First-principles data

Formula  Symmetry  Method  Result
NaCeF4  I41/amd  r²SCAN+U  electron density of states mass 22 m_e; effective density of conduction states at 300 K 2.5e+21 per cm³; distance to the next conduction band of its spin 0.00 eV; distance to the conduction bottom of the other spin 0.85 eV; hole density of states mass 31 m_e; effective density of valence states at 300 K 4.2e+21 per cm³
Gd4Zr3O12  P-1, triclinic  DFT-r2SCAN  electron density of states mass 2.7 m_e; effective density of conduction states at 300 K 1.1e+20 per cm³; distance to the next conduction band of its spin 0.09 eV; hole mass 6.9 m_e; hole density of states mass 5.9 m_e; effective density of valence states at 300 K 3.6e+20 per cm³
MgSnO3  I4/mcm  DFT-r2SCAN  electron density of states mass 0.26 m_e; effective density of conduction states at 300 K 3.4e+18 per cm³; distance to the next conduction band 2.64 eV; hole mass 2.3 m_e; hole density of states mass 15 m_e; effective density of valence states at 300 K 1.5e+21 per cm³
RbScGeS3  P2_1/m, monoclinic  r²SCAN+rVV10  electron density of states mass 1.2 m_e; effective density of conduction states at 300 K 3.1e+19 per cm³; distance to the next conduction band 0.10 eV; hole mass 1.2 m_e; hole density of states mass 3.9 m_e; effective density of valence states at 300 K 1.9e+20 per cm³
C8H12ClNO6  P-1, triclinic  r²SCAN+rVV10  electron density of states mass 17 m_e; effective density of conduction states at 300 K 1.8e+21 per cm³; distance to the next conduction band 0.00 eV; hole mass 12 m_e; hole density of states mass 9.8 m_e; effective density of valence states at 300 K 7.7e+20 per cm³
C22H12S4  C2/c, monoclinic  r²SCAN+rVV10  electron density of states mass 2.6 m_e; effective density of conduction states at 300 K 1.1e+20 per cm³; distance to the next conduction band 0.17 eV; hole mass 9.8 m_e; hole density of states mass 5.2 m_e; effective density of valence states at 300 K 3e+20 per cm³
Ca6MnN5  P6_3/mcm, hexagonal  DFT-r2SCAN  electron density of states mass 4.6 m_e; effective density of conduction states at 300 K 2.5e+20 per cm³; distance to the next conduction band of its spin 0.00 eV; hole mass 30 m_e; hole density of states mass 13 m_e; effective density of valence states at 300 K 1.2e+21 per cm³
LaCuFeO4(O2)  P1, triclinic  r²SCAN+U  electron density of states mass 19 m_e; effective density of conduction states at 300 K 2.1e+21 per cm³; distance to the next conduction band of its spin 0.17 eV; hole mass 6.7 m_e; hole density of states mass 13 m_e; effective density of valence states at 300 K 1.2e+21 per cm³
Ca3Nb4O12F2  R-3m, rhombohedral  DFT-r2SCAN  electron density of states mass 1.3 m_e; effective density of conduction states at 300 K 3.5e+19 per cm³; distance to the next conduction band 0.00 eV; hole mass 2.4 m_e; hole density of states mass 7.7 m_e; effective density of valence states at 300 K 5.4e+20 per cm³
C15H8Cl4N2O  P-1, triclinic  r²SCAN+rVV10  electron density of states mass 11 m_e; effective density of conduction states at 300 K 9.1e+20 per cm³; distance to the next conduction band 0.01 eV; hole mass 4.6 m_e; hole density of states mass 6.7 m_e; effective density of valence states at 300 K 4.4e+20 per cm³
Sm(SO4)(OH)  P21/c  DFT-r2SCAN  electron density of states mass 2.4 m_e; effective density of conduction states at 300 K 9.1e+19 per cm³; distance to the next conduction band 0.00 eV; hole mass 3.5 m_e; hole density of states mass 6.6 m_e; effective density of valence states at 300 K 4.2e+20 per cm³
Sc2Zr8O19  P-4m2  DFT-r2SCAN  electron density of states mass 1.1 m_e; effective density of conduction states at 300 K 2.9e+19 per cm³; distance to the next conduction band 1.35 eV; hole mass 6.5 m_e; hole density of states mass 6.8 m_e; effective density of valence states at 300 K 4.4e+20 per cm³
AmI2·2H2O  C2/c, monoclinic  DFT-r2SCAN  electron density of states mass 0.17 m_e; effective density of conduction states at 300 K 1.8e+18 per cm³; distance to the next conduction band of its spin 0.68 eV; distance to the conduction bottom of the other spin 0.40 eV; hole density of states mass 22 m_e; effective density of valence states at 300 K 2.6e+21 per cm³
LiYMg2S4  P2/m, monoclinic  DFT-r2SCAN  electron density of states mass 0.83 m_e; effective density of conduction states at 300 K 1.9e+19 per cm³; distance to the next conduction band 2.01 eV; hole mass 0.94 m_e; hole density of states mass 1.2 m_e; effective density of valence states at 300 K 3.4e+19 per cm³
MgNi2O4  I41/a  r²SCAN+U  electron density of states mass 2.6 m_e; effective density of conduction states at 300 K 1.1e+20 per cm³; distance to the next conduction band of its spin 0.03 eV; distance to the conduction bottom of the other spin 1.42 eV; hole mass 1.8 m_e; hole density of states mass 1.1 m_e
YAg3F6  R-3c, rhombohedral  DFT-r2SCAN  electron density of states mass 0.71 m_e; effective density of conduction states at 300 K 1.5e+19 per cm³; distance to the next conduction band 2.18 eV; hole mass 6.2 m_e; hole density of states mass 18 m_e; effective density of valence states at 300 K 1.9e+21 per cm³
C16H12BrMnN2O3S  P-1, triclinic  r²SCAN+rVV10  electron density of states mass 8.1 m_e; effective density of conduction states at 300 K 5.7e+20 per cm³; distance to the next conduction band 0.06 eV; hole mass 4.1 m_e; hole density of states mass 5.5 m_e; effective density of valence states at 300 K 3.3e+20 per cm³
Na2ErYS4  P2/m, monoclinic  DFT-r2SCAN  electron density of states mass 1.1 m_e; effective density of conduction states at 300 K 3e+19 per cm³; distance to the next conduction band 0.02 eV; hole mass 1.0 m_e; hole density of states mass 2.0 m_e; effective density of valence states at 300 K 7.1e+19 per cm³
NaCaYCl6  P-31c, trigonal  r²SCAN+rVV10  electron density of states mass 4.1 m_e; effective density of conduction states at 300 K 2.1e+20 per cm³; distance to the next conduction band 0.00 eV; hole mass 2.5 m_e; hole density of states mass 3.6 m_e; effective density of valence states at 300 K 1.7e+20 per cm³
YMnInTe3  Pnma, orthorhombic  r²SCAN+rVV10  electron density of states mass 3.5 m_e; effective density of conduction states at 300 K 1.7e+20 per cm³; distance to the next conduction band of its spin 0.00 eV; hole mass 0.68 m_e; hole density of states mass 1.1 m_e; effective density of valence states at 300 K 2.9e+19 per cm³
AgBiO(SeO4)  C2/c, monoclinic  DFT-r2SCAN  electron density of states mass 0.76 m_e; effective density of conduction states at 300 K 1.7e+19 per cm³; distance to the next conduction band 0.78 eV; hole mass 0.62 m_e; hole density of states mass 2.9 m_e; effective density of valence states at 300 K 1.2e+20 per cm³
C4H3NO3  P2_1/c, monoclinic  r²SCAN+rVV10  electron density of states mass 3.7 m_e; effective density of conduction states at 300 K 1.8e+20 per cm³; distance to the next conduction band 0.00 eV; hole mass 3.6 m_e; hole density of states mass 3.8 m_e; effective density of valence states at 300 K 1.8e+20 per cm³
HoCrO4  I41/a  r²SCAN+U  electron density of states mass 2.3 m_e; effective density of conduction states at 300 K 9e+19 per cm³; distance to the next conduction band of its spin 0.98 eV; hole mass 5.2 m_e; hole density of states mass 12 m_e; effective density of valence states at 300 K 1.1e+21 per cm³
Cs2WF6  P-3m1, trigonal  r²SCAN+U  electron density of states mass 7.7 m_e; effective density of conduction states at 300 K 5.4e+20 per cm³; distance to the next conduction band of its spin 2.22 eV; distance to the conduction bottom of the other spin 0.89 eV; hole mass 33 m_e; hole density of states mass 17 m_e